Calculated properties

crystal, space group, functional, remark, result
rhombohedral GaSbSe₂Te, "R3m, No. 160", PBEsol+D3, -, "unit cell volume (hexagonal axes, Z = 3) 370.3 Å³"
Cd2HfSnO6, I4/m, MACE-MPA-0 (machine-learned potential), -, unit cell volume (Z = 2) 257.8 Å³
tetragonal KV₂S₂O, "P4/mmm, No. 123", hybrid DFT (HSE06), -, unit cell volume (Z = 1) 110.1 Å³
tetragonal CeIr₄B₄, "P4₂/n, No. 86", DFT (r2SCAN), -, unit cell volume (Z = 2) 233.1 Å³
Sc2YAlN4, Cm, PET-OMat-S (machine-learned potential), -, unit cell volume (Z = 2) 187.8 Å³
monoclinic MnTa₂W₂Cr, "C2/m, No. 12", DFT-PBE, -, unit cell volume (12 atoms) 186.8 Å³
trigonal Pb₂Hg₃ZnS₆, "P3m1, No. 156", B1WC, -, unit cell volume (12 atoms) 321.6 Å³
triclinic VRuCoPt, "P-1, No. 2", DFT-PBEsol, -, unit cell volume 50.67 Å³; number of atoms in the cell 4; volume per atom 12.67 Å³
orthorhombic NbVO₄, "Cmmm, No. 65", DFT-PBEsol, not the ground state, unit cell volume (Z = 2) 128.5 Å³
infinite-layer SrCuO₂, "P4/mmm, No. 123", PBEsol+D4, -, unit cell volume 50.98 Å³; number of formula units Z 1
LuIrSn, P-62m, r2SCAN+rVV10, -, unit cell volume 179.7 Å³; number of atoms in the cell 9
orthorhombic Ag₂GeSSe₂, "Imm2, No. 44", DFT-PBEsol, -, unit cell volume (Z = 2) 284.2 Å³; volume per atom 23.68 Å³
C11b Zr₂Pd, -, MACE-MPA-0 (machine-learned potential), -, unit cell volume 120.0 Å³; number of atoms in the cell 6; volume per atom 20.00 Å³
tetragonal Ba₃HfPb₂O₉, "P4/mmm, No. 123", DFT (r2SCAN), -, unit cell volume 230.0 Å³; number of formula units Z 1
3R-MoSSe, -, PET-OMAD-S+D3(BJ) (machine-learned potential), -, "unit cell volume (hexagonal axes, 9 atoms) 155.6 Å³"
C6H8P2O4, P21/c, HSE06+D3(BJ), -, unit cell volume (Z = 2) 487.1 Å³